r2SCAN run on BaAg₃Ge (I4mm) finished: quadrupole coupling size (Ge) = 20.9 MHz, highest NQR line (Ge) = 3.48 MHz
r2SCAN run on EuAuIn (Pnma) finished: quadrupole coupling size (In) = 153 MHz, highest NQR line (In) = 24.7 MHz
r2SCAN run on CaCo₄Sn₆ (I4̄2m) finished: quadrupole coupling size (Co) = 30.8 MHz, highest NQR line (Co) = 6.55 MHz
r2SCAN run on CaEuAu₂In₄ (Amm2) finished: quadrupole coupling size (Eu) = 216 MHz, highest NQR line (Eu) = 60.5 MHz
r2SCAN run on CaNiSi (P2₁3) finished: quadrupole coupling size (Ni) = 1.56 MHz, highest NQR line (Ni) = 0.779 MHz, field gradient Vzz (Si) = 4.54 ×10²¹ V/m², field gradient's asymmetry (Si) = 0.00
r2SCAN+rVV10 run on C18H16FeNO3Re (P-1) finished: quadrupole coupling size (Re) = 1542 MHz, highest NQR line (Re) = 459 MHz, field gradient Vzz (Fe) = 12.1 ×10²¹ V/m², field gradient's asymmetry (Fe) = 0.12
r2SCAN run on CsScSn₂F₈ (P1̄) finished: quadrupole coupling size (Sc) = 8.79 MHz, highest NQR line (Sc) = 1.73 MHz, field gradient Vzz (Sn) = -25.2 ×10²¹ V/m², field gradient's asymmetry (Sn) = 0.23
r2SCAN run on Sc₂ZrZnC (P4/mmm) finished: quadrupole coupling size (Zr) = 103 MHz, highest NQR line (Zr) = 30.9 MHz, field gradient Vzz (Zn) = 0.19 ×10²¹ V/m², field gradient's asymmetry (Zn) = 0.00, quadrupole coupling size (Zn) = 0.548 MHz, highest NQR line (Zn) = 0.164 MHz
r2SCAN run on LaCoRuP₂ (I4̄m2) finished: quadrupole coupling size (Co) = 11.0 MHz, highest NQR line (Co) = 2.35 MHz, field gradient Vzz (Ru) = 0.91 ×10²¹ V/m², field gradient's asymmetry (Ru) = 0.00, quadrupole coupling size (Ru) = 10.1 MHz, highest NQR line (Ru) = 3.03 MHz
r2SCAN run on CaY₂ZrN₄ (P2/m) finished: quadrupole coupling size (Zr) = 31.0 MHz, highest NQR line (Zr) = 9.21 MHz
r2SCAN run on TaAs (I4₁md) finished: quadrupole coupling size (As) = 14.5 MHz, highest NQR line (As) = 7.26 MHz
r2SCAN run on Sr2Pt3CuAl4 (P-4m2) finished: quadrupole coupling size (Cu) = 20.6 MHz, highest NQR line (Cu) = 10.3 MHz